{"formula": "cubic NaCl(110)/monoclinic SrNb2O6(010) stack, fit 2", "xc": "r²SCAN+rVV10", "W_sep [J/m²]": 0.763, "minimum atom–atom distance between film and substrate [Å]": 2.28, "interfacial dipole [eV]": 0.190}
{"formula": "tetragonal Mg2SnSiAs4", "sg": "No. 82", "xc": "r²SCAN+rVV10 shifted to the HSE06 gap", "static index of refraction (electronic only)": 3.02, "ε_inf": 9.13, "n at 589 nm": 3.62, "long-wavelength Δn": 0.046, "birefringence Δn at 589 nm": 0.113, "photon energy at which the direct absorption coefficient reaches 1 μm⁻¹ [eV]": 1.99}
{"formula": "rhombohedral Ca3Au8In", "sg": "No. 160", "xc": "r²SCAN", "total DOS at the Fermi energy calculated with SOC [per eV per atom]": 0.45}
{"formula": "monoclinic Bi4SeSTe4", "sg": "No. 6", "xc": "r²SCAN+D3(BJ)", "calculated bandgap energy [eV]": 0.7}